{"formula": "zinc oxide (ZnO)", "case": "Va(O)-mediated F(O) diffusion, 1+ charge state", "xc": "RPA+ on r2SCAN's orbitals", "remark": "this method missed its lab check", "migration barrier (within the (0 0 1) plane) [eV]": 2.59}
{"formula": "ordered Li0.5Na0.5AlS2", "sg": "#82", "xc": "PET-MAD-S 1.6 (machine-learned potential)", "remark": "without LO-TO splitting", "top optical phonon [cm⁻¹]": 438}
{"formula": "C5H6O4Zn", "sg": "P2/c", "xc": "r2SCAN+rVV10", "hydrostatic bulk modulus [GPa]": 17.7}
{"formula": "Ca5MnO6", "sg": "C2/m", "xc": "r2SCAN+U", "electron density of states mass [m_e]": 1.5, "effective density of conduction states at 300 K [per cm³]": 4.5e+19, "distance to the next conduction band of its spin [eV]": 0.16, "hole mass [m_e]": 11, "hole density of states mass [m_e]": 14, "effective density of valence states at 300 K [per cm³]": 1.3e+21}
{"formula": "RhPt4Cu7", "sg": "#164", "xc": "r²SCAN", "energy of formation [eV per atom]": -0.10}
{"formula": "Zn2PN3", "sg": "#36", "xc": "DFT-LDA", "energy of formation [eV per atom]": -0.69}
{"formula": "Ti5Mo4", "sg": "#164", "case": "-1.2% biaxial strain parallel to (10-10)", "xc": "HSE03", "density of states within about 0.2 eV of the Fermi level [states/eV per atom]": 0.855, "energy relative to the unstrained cell [meV/atom]": 3.938, "mean in-plane stress, positive in tension [GPa]": -3.249}
{"formula": "Pd3RhTe8", "sg": "#12", "xc": "r2SCAN+rVV10", "states at the Fermi level [per eV per atom]": 0.33}
{"formula": "ordered SrPtGa0.5Al0.5", "sg": "#72", "xc": "r²SCAN", "states at the Fermi level [per eV per atom]": 0.60}
{"formula": "BaSrMgTe3", "sg": "Pnma", "xc": "r2SCAN+rVV10", "nearest neighbours (Mg–Te) [Å]": 2.76, "nearest neighbours (Sr–Te) [Å]": 3.29, "nearest neighbours (Ba–Te) [Å]": 3.51}
{"formula": "BeGaAsTe", "sg": "#31", "xc": "r2SCAN+rVV10", "lowest optical vibration at Γ [cm⁻¹]": 38, "highest vibration at Γ, with the longitudinal shift [cm⁻¹]": 520, "largest principal static permittivity": 11.6}
{"formula": "KCr5S8 (9 1 -1)", "sg": "#12", "case": "terminated by CrS3 (out of KCr5S8), with KCr4S5 (out of KCr5S8) and KCr5S8 beneath, from the bulk band edges", "xc": "HSE", "surface electron affinity [eV]": 3.93}